DFT results

r²SCAN+rVV10 predicts that Rb2PuI2Cl4 (space group C2/m) has a total spin moment of 0.00 μB/formula unit.

PBEsol+SOC predicts that potassium hexafluororhenate(IV) (space group P-3m1) (remark: other calculations of this phase find no net moment) has a total spin moment of 2.88 μB/formula unit.

PBEsol predicts that Fe2Co3Pd2 (space group C2/m) (remark: another spin order may be lower) has a total spin moment of 11.13 μB/formula unit.

r²SCAN+rVV10 gives Ga2GeSbAs (space group Imm2) a total spin moment of 0.00 μB/formula unit.

r2SCAN predicts that MgCdZn2Te4 (space group I-42m) has a total spin moment of 0.00 μB/formula unit.

PBEsol gives NaAlWO5 (space group Cc) a total spin moment of 0.00 μB/formula unit.

r2SCAN predicts that KZn2(BO3)Cl2 (space group R32) has a total spin moment of 0.00 μB/formula unit.

LDA gives Na2NiVO4 (space group C2/m) (remark: another spin order may be lower) a total spin moment of 2.00 μB/formula unit.